When Fe3BO6 (Pnma) is calculated with r2SCAN+U and HSE06, the highest polar longitudinal optical phonon frequency is 1090 cm^-1. We ran r2SCAN and r2SCAN+rVV10 on cubic antiperovskite Sr3BiN and found that its highest polar longitudinal optical phonon frequency is 345 cm^-1. We ran r2SCAN and r2SCAN+rVV10 on Cs2Hg3I8 (Cm) and found that its highest polar longitudinal optical phonon frequency is 162 cm^-1. When Sc4In2O9 (P-3c1) is calculated with r²SCAN, the highest polar longitudinal optical phonon frequency is 692 cm^-1. We ran r²SCAN on RbAu(IO3)4 (C2) and found that its highest polar longitudinal optical phonon frequency is 830 cm^-1. We ran r²SCAN on LiTaO3 (P-1) and found that its highest polar longitudinal optical phonon frequency is 809 cm^-1. We ran r²SCAN on KLaP2S6 (P2_1/c) and found that its highest polar longitudinal optical phonon frequency is 644 cm^-1. When δ-Al(OH)3 is calculated with r²SCAN, the highest polar longitudinal optical phonon frequency is 3614 cm^-1. When Cu2CrSe4 (P-42m) is calculated with r2SCAN and r2SCAN+rVV10, the highest polar longitudinal optical phonon frequency is 381 cm^-1. When ScCrO3 (Pnma) is calculated with r2SCAN+U and HSE06, the highest polar longitudinal optical phonon frequency is 798 cm^-1.